Calculated properties

| compound | symmetry | method | remark | total magnetic moment [μB/formula unit] |
|---|---|---|---|---|
| Ca1 O6 Sr1 Ta1 Y1 | P-1, No. 2 | r2SCAN | - | 0.00 |
| La1 Zn6 Zr2 | P6/mmm, No. 191 | PBE | - | 0.00 |
| Al3 Fe2 Mn1 | P4/mmm, No. 123 | AM05 | - | 3.22 |
| FeCr2O4 | Fd-3m | LAK | in its own antiferromagnetic order | 0.00 |
| Ba1 Ca1 Fe1 O6 Sr1 | F-43m, No. 216 | SCAN | - | 4.0 |
| Al2 Ga1 Mn1 | P4_2/mnm, No. 136 | r2SCAN | - | 0.00 |
| Lu2AsTe | R-3m | PBE | - | 0.00 |
| Al2 Bi1 Mn1 O6 | R3, No. 146 | r2SCAN | another spin order may be lower | 4.0 |
| PdGe2 | Pnnm | PBEsol | - | 0.00 |
| Ta3NbC4 | Cmmm | r2SCAN | - | 0.00 |
| Ag1 F8 Ra2 | Immm, No. 71 | r2SCAN | - | 0.00 |
| Ir2 Ni2 S5 | R-3m, No. 166 | r2SCAN+rVV10 | - | 0.93 |